orthorhombic Mn2CaO4 in Pbcm by r2SCAN+D4 → site-resolved spin magnetic moment of Mn 3.18 Bohr magnetons; vs experiment: ordered moment 3.6 μB (orthorhombic, for Mn, 4.2 K)